Simulation summary

crystal; symmetry; theory; remark; result
TaMoZn4; F-43m; r2SCAN; -; "elastic tensor component C11 337 GPa; elastic tensor component C12 98.3 GPa; elastic tensor component C44 104 GPa"
LaYRu2Zn; Imm2; r2SCAN; -; "elastic tensor component C44 16.8 GPa; elastic tensor component C55 32.1 GPa; elastic tensor component C66 30.7 GPa"
ZrTaCo4; F-43m; r2SCAN; -; "elastic tensor component C11 282 GPa; elastic tensor component C12 158 GPa; elastic tensor component C44 95.2 GPa"
CrSbS4; C2/m; r²SCAN+rVV10; -; "elastic tensor component C11 32.5 GPa; elastic tensor component C12 10.3 GPa; elastic tensor component C13 16.0 GPa; elastic tensor component C22 148 GPa; elastic tensor component C23 33.3 GPa; elastic tensor component C33 153 GPa"
Zr4PtAu; P4/mcc; r2SCAN; -; "elastic tensor component C11 186 GPa; elastic tensor component C12 127 GPa; elastic tensor component C13 100 GPa; elastic tensor component C33 194 GPa; elastic tensor component C44 37.6 GPa; elastic tensor component C66 5.0 GPa"
Sb2O(SO4)(TeO3); P-1; r2SCAN; -; "elastic tensor component C45 -3.2 GPa; elastic tensor component C46 -0.1 GPa; elastic tensor component C56 0.6 GPa"
HfZr2Pd2; P4/mbm; r2SCAN; elastically unstable; "elastic tensor component C11 153 GPa; elastic tensor component C12 166 GPa; elastic tensor component C13 117 GPa; elastic tensor component C33 179 GPa; elastic tensor component C44 49.2 GPa; elastic tensor component C66 56.0 GPa"
CrO3; Ama2; r²SCAN+rVV10; -; "elastic tensor component C44 2.9 GPa; elastic tensor component C55 8.1 GPa; elastic tensor component C66 13.1 GPa"